Computed values

crystal	symmetry	system	functional	remark	result
tetragonal beryllium telluride	P4_2/mnm	hydrogen in an interstitial position (H_i)	r²SCAN, against HSE06's band edges	-	donor ionisation energy (EC − ED) 1.90 eV; acceptor CTL w.r.t. VBM 0.76 eV; distance of the deepest charge transition level from the closer band edge 0.76 eV; ΔE_form(H_i, q = +1) at the VBM 1.30 eV
MgCdS2	P-4m2	Sb on S's site	r²SCAN, against HSE06's band edges	-	donor ionisation energy (EC − ED) 1.99 eV; acceptor CTL w.r.t. VBM 1.86 eV; distance of the deepest charge transition level from the closer band edge 1.29 eV
orthorhombic silver(I) sulfide	Cmcm	hydrogen in an interstitial position (H_i)	r²SCAN, against HSE06's band edges	relaxed again to a c axis 8% shorter than its try's	donor ionisation energy (EC − ED) 0.62 eV; acceptor CTL w.r.t. VBM 1.47 eV; distance of the deepest charge transition level from the closer band edge 0.62 eV; ΔE_form(H_i, q = +1) at the VBM 0.39 eV
wurtzite aluminium nitride	P6_3mc	nitrogen-site carbon (C_N)	r²SCAN, against HSE06's band edges	-	donor ionisation energy (EC − ED) 4.71 eV; distance of the deepest charge transition level from the closer band edge 1.90 eV; acceptor CTL w.r.t. VBM 1.90 eV; classical capture barrier 3.65 eV; acceptor-related emission peak energy 3.06 eV